Simulation summary

- Cs2TiI2Cl4 [I4/mmm, tetragonal]: r2SCAN+rVV10 ΔE(VB1–VB2) 0.00 eV